Calculated properties

Task: estimate the mBEEF result for MgCaPt2Al2 [P-3m1].
Answer: cell volume V (6 atoms) 113.9 Å³

Task: estimate the r²SCAN result for NbBeB [I4_1md].
Answer: cell volume V 120.7 Å³ and number of atoms in the cell 12